DFT results

* B-tantalum pentoxide, Zn replacing Ta: r2SCAN with HSE06 band edges (remark: further charges may be stable) ZPL (e⁻ capture at q = +1) 3.14 eV, classical electron capture barrier ΔE_b (initial charge +1) 0.01 eV